Calculated properties

| Formula | Space group | Theory | Result |
|---|---|---|---|
| monoclinic Al8IrRh5 | No. 10 | PET-MAD-S 1.6 (machine-learned potential) | conventional cell volume (14 atoms) 205.4 Å³; volume per atom 14.67 Å³ |
| RbCoO2 | P21/c | r2SCAN+U+rVV10 | conventional cell volume 273.9 Å³; number of atoms in the cell 16; volume per atom 17.12 Å³ |
| hexagonal Co6TaW | No. 187 | DFT (PBE) | conventional cell volume (8 atoms) 93.92 Å³ |
| cubic Al2CuRu | No. 225 | DFT (PBEsol) | conventional cell volume (16 atoms) 208.2 Å³ |
| 1T-hafnium diselenide | - | HSE06+D3(BJ) | conventional cell volume (Z = 1) 70.21 Å³ |
| tetragonal gold(I) bromide | No. 138 | PET-OMAD-S+D3(BJ) (machine-learned potential) | conventional cell volume (8 atoms) 196.4 Å³ |
| rhombohedral InO3Sc | No. 161 | MACE-MPA-0 (machine-learned potential) | conventional cell volume (hexagonal axes, 30 atoms) 378.7 Å³; volume per atom 12.62 Å³ |
| monoclinic Hf2MgN6Ti3 | No. 12 | DFT (r2SCAN) | conventional cell volume 247.4 Å³; number of atoms in the cell 24 |
| YbSn | P4/mmm | DFT (r2SCAN) | conventional cell volume 52.80 Å³; number of formula units Z 1 |
| monoclinic AgCu2Ga2Zn2 | No. 12 | DFT (r2SCAN) | conventional cell volume 201.5 Å³; number of formula units Z 2 |
| trigonal GaS5SnTa | No. 156 | r2SCAN+rVV10 | conventional cell volume (8 atoms) 164.9 Å³; volume per atom 20.61 Å³ |
| orthorhombic C2Co3V3W6 | No. 44 | DFT (PBE) | conventional cell volume 710.1 Å³; number of formula units Z 4 |
| hexagonal Ba3Nb6O26Si4 | No. 189 | DFT (r2SCAN) | conventional cell volume (Z = 1) 547.2 Å³; volume per atom 14.03 Å³ |
| tetragonal magnesium ferrite | No. 141 | DFT (PBEsol) | conventional cell volume (Z = 4) 299.9 Å³; volume per atom 10.71 Å³ |
| triclinic SSeSi2 | No. 1 | rev-vdW-DF2 | conventional cell volume 186.0 Å³; number of atoms in the cell 8 |
| NiMn2O4 | P4122 | DFT (r2SCAN) | conventional cell volume 291.2 Å³; number of atoms in the cell 28 |